DFT results

| Formula | Symmetry | Theory | Result |
|---|---|---|---|
| LaPdIrO₆ | P3̄1c | r2SCAN meta-GGA | zz component of the La electric-field-gradient tensor in its principal axis system -8.12 ×10²¹ V/m²; EFG asymmetry (La) 0.00; La quadrupolar coupling magnitude 40.4 MHz; highest zero-field quadrupole resonance frequency of the La nuclei 8.67 MHz; zz component of the O electric-field-gradient tensor in its principal axis system -9.34 ×10²¹ V/m²; EFG asymmetry (O) 0.60 |
| YAcUO₆ | P3̄1c | r2SCAN meta-GGA | zz component of the O electric-field-gradient tensor in its principal axis system 1.20 ×10²¹ V/m²; EFG asymmetry (O) 0.35; O quadrupolar coupling magnitude 0.744 MHz; highest zero-field quadrupole resonance frequency of the O nuclei 0.218 MHz |
| Ta2Ni3Si | R-3m | r2SCAN meta-GGA | zz component of the Ta electric-field-gradient tensor in its principal axis system -6.05 ×10²¹ V/m²; EFG asymmetry (Ta) 0.00; Ta quadrupolar coupling magnitude 463 MHz; highest zero-field quadrupole resonance frequency of the Ta nuclei 99.3 MHz; zz component of the Ni electric-field-gradient tensor in its principal axis system -1.85 ×10²¹ V/m²; EFG asymmetry (Ni) 0.21 |
| Ni₂InO₄ | Fd3̄m | r2SCAN+U | zz component of the Ni electric-field-gradient tensor in its principal axis system -0.08 ×10²¹ V/m²; EFG asymmetry (Ni) 0.00; Ni quadrupolar coupling magnitude 0.311 MHz; highest zero-field quadrupole resonance frequency of the Ni nuclei 0.156 MHz; zz component of the In electric-field-gradient tensor in its principal axis system 0.00 ×10²¹ V/m²; zz component of the O electric-field-gradient tensor in its principal axis system 1.70 ×10²¹ V/m² |
| Nb₃ZnC | Cmcm | r2SCAN meta-GGA | zz component of the Zn electric-field-gradient tensor in its principal axis system -3.80 ×10²¹ V/m²; EFG asymmetry (Zn) 0.72; Zn quadrupolar coupling magnitude 11.2 MHz; highest zero-field quadrupole resonance frequency of the Zn nuclei 3.10 MHz; zz component of the C electric-field-gradient tensor in its principal axis system -0.34 ×10²¹ V/m²; EFG asymmetry (C) 0.08 |
| C₃H₃O₂N₄I | P1̄ | r2SCAN+rVV10 | zz component of the I electric-field-gradient tensor in its principal axis system 137 ×10²¹ V/m²; EFG asymmetry (I) 0.15; I quadrupolar coupling magnitude 2283 MHz; highest zero-field quadrupole resonance frequency of the I nuclei 682 MHz |
| Ca₂O(SO₄) | C2/m | r2SCAN meta-GGA | zz component of the S electric-field-gradient tensor in its principal axis system -1.44 ×10²¹ V/m²; EFG asymmetry (S) 0.66; S quadrupolar coupling magnitude 2.41 MHz; highest zero-field quadrupole resonance frequency of the S nuclei 1.29 MHz |
| Cd₂Ge₂As₃P | C2 | r2SCAN+rVV10 | zz component of the Cd electric-field-gradient tensor in its principal axis system 5.13 ×10²¹ V/m²; EFG asymmetry (Cd) 0.45; zz component of the Ge electric-field-gradient tensor in its principal axis system 0.52 ×10²¹ V/m²; EFG asymmetry (Ge) 0.24; Ge quadrupolar coupling magnitude 2.49 MHz; highest zero-field quadrupole resonance frequency of the Ge nuclei 0.412 MHz |
| Li2C2N8·2H2O | P-1 | r2SCAN+rVV10 | zz component of the Li electric-field-gradient tensor in its principal axis system 0.034 ×10²¹ V/m²; EFG asymmetry (Li) 0.51; Li quadrupolar coupling magnitude 0.033 MHz; highest zero-field quadrupole resonance frequency of the Li nuclei 0.017 MHz; zz component of the C electric-field-gradient tensor in its principal axis system -1.06 ×10²¹ V/m²; EFG asymmetry (C) 0.97 |
| Sc₈AgGa₂ | C2/m | r2SCAN meta-GGA | zz component of the Ag electric-field-gradient tensor in its principal axis system -3.59 ×10²¹ V/m²; EFG asymmetry (Ag) 0.99; zz component of the Ga electric-field-gradient tensor in its principal axis system 3.24 ×10²¹ V/m²; EFG asymmetry (Ga) 0.88; Ga quadrupolar coupling magnitude 13.4 MHz; highest zero-field quadrupole resonance frequency of the Ga nuclei 7.51 MHz |
| La3SnN2 | Pmmn | r2SCAN+rVV10 | zz component of the Sn electric-field-gradient tensor in its principal axis system 23.6 ×10²¹ V/m²; EFG asymmetry (Sn) 0.26; zz component of the N electric-field-gradient tensor in its principal axis system -1.00 ×10²¹ V/m²; EFG asymmetry (N) 0.90; N quadrupolar coupling magnitude 0.495 MHz; highest zero-field quadrupole resonance frequency of the N nuclei 0.482 MHz |
| K₄VF₆ | R3̄c | r2SCAN+U | zz component of the V electric-field-gradient tensor in its principal axis system 0.114 ×10²¹ V/m²; EFG asymmetry (V) 0.00; V quadrupolar coupling magnitude 0.143 MHz; highest zero-field quadrupole resonance frequency of the V nuclei 0.031 MHz; zz component of the F electric-field-gradient tensor in its principal axis system 3.90 ×10²¹ V/m²; EFG asymmetry (F) 0.20 |